## Pd4CuAl3 (space group P4/mmm)
r²SCAN results
unit-cell volume (Z = 1): 111.2 Å³

## CsCl-type caesium auride (space group Pm3̄m)
SevenNet-l3i5+D3(BJ) (machine-learned potential) results
unit cell volume: 76.85 Å³
number of formula units Z: 1

## In1 Te3 Y1 (space group P3m1)
optB86b-vdW results
volume of the unit cell: 177.2 Å³
number of atoms in the cell: 5

## Ba1 Fe1 O6 Sr1 Ta1 (space group F4̄3m)
CHGNet 0.3.0 (machine-learned potential) results
remark: not the ground state
cell volume: 535.2 Å³
number of formula units Z: 4
volume per atom: 13.38 Å³

## Co2 Fe3 Pt4 (space group C2/m)
PBEsol results
unit cell volume: 234.3 Å³
number of atoms in the cell: 18
volume per atom: 13.01 Å³

## Al6P5N (space group P31m)
PBEsol results
unit cell volume (12 atoms): 219.7 Å³

## CsAlMo₂O₈ (caesium aluminium molybdate) (space group P3̄)
r²SCAN results
conventional cell volume (12 atoms): 212.6 Å³
volume per atom: 17.72 Å³

## MoB2 (space group P63/mmc)
MACE-MPA-0 (machine-learned potential) results
unit cell volume: 55.32 Å³
number of formula units Z: 2

## K1 Li1 Nb2 S6 (space group R3)
SevenNet-0 (machine-learned potential) results
unit cell volume (hexagonal axes): 775.8 Å³
number of formula units Z: 3
volume per atom: 25.86 Å³

## Al1 Os2 Ta1 (space group Fm3̄m)
r²SCAN+rVV10 results
cell volume V: 235.4 Å³
number of atoms in the cell: 16

## Ca1 F4 Pb1 (space group I4₁/amd)
PET-MAD-S 1.6 (machine-learned potential) results
unit cell volume: 370.2 Å³
number of formula units Z: 4

## H1 I3 O9 Sr1 (space group P2₁/c)
r²SCAN+D4 results
cell volume V (56 atoms): 821.0 Å³

## Ni2 Si1 Ta1 (space group P4mm)
PBE results
unit cell volume: 51.55 Å³
number of formula units Z: 1

## SrCaGa6 (space group I-4m2)
r²SCAN+rVV10 results
unit-cell volume: 681.6 Å³
number of formula units Z: 4

## ordered AlP₀.₂Sb₀.₄As₀.₄ (space group Cm)
WC results
volume of the unit cell (20 atoms): 499.6 Å³

## K2 Li5 Pt10 (space group Amm2)
PBE results
volume of the conventional unit cell: 639.9 Å³
number of atoms in the cell: 34
volume per atom: 18.82 Å³